Compound & Symmetry & Functional & Remark & Result \\
\hline
Zr3Ba4O10 & I4/mmm, tetragonal & r²SCAN with HSE06 band edges & - & p-type Fermi-level pinning energy relative to the valence band maximum 1.00 eV \\
Mg4Bi2O9 & P-3c1, trigonal & r²SCAN with HSE06 band edges & - & p-type Fermi-level pinning energy relative to the valence band maximum 1.41 eV; n-type doping limit below the CBM -0.61 eV \\
Ag2Al2Te3S & C2 & r²SCAN+rVV10 with HSE06 band edges & - & p-type Fermi-level pinning energy relative to the valence band maximum -0.03 eV; n-type doping limit below the CBM 1.01 eV \\
SnCaF6 & R-3, rhombohedral & r²SCAN with HSE06 band edges & only lower bounds & p-type Fermi-level pinning energy relative to the valence band maximum 1.10 eV; n-type doping limit below the CBM 1.09 eV \\
rock-salt AlN & - & r²SCAN with HSE06 band edges & - & p-type Fermi-level pinning energy relative to the valence band maximum 0.38 eV; n-type doping limit below the CBM 2.28 eV \\
Bi2O3 & P21/c, monoclinic & r²SCAN with HSE06 band edges & - & p-type Fermi-level pinning energy relative to the valence band maximum 0.88 eV; n-type doping limit below the CBM 0.98 eV \\
baryte (BaSO4) & - & r²SCAN with HSE06 band edges & only lower bounds & p-type Fermi-level pinning energy relative to the valence band maximum 1.15 eV; n-type doping limit below the CBM 2.13 eV \\
hexagonal GaTe & P63/mmc, hexagonal & r²SCAN+rVV10 with HSE06 band edges & - & p-type Fermi-level pinning energy relative to the valence band maximum -1.21 eV; n-type doping limit below the CBM -0.49 eV \\